Computed values

Within DFT-PBEsol, Ga7P2As4Sb (R3m) is found to have a cell volume (hexagonal axes, 42 atoms) of 953.9 Å³. Ag2 Ga2 S3 Te1 (C2) was studied in DFT-r2SCAN, where its cell volume equals 376.6 Å³ and its number of formula units Z equals 2.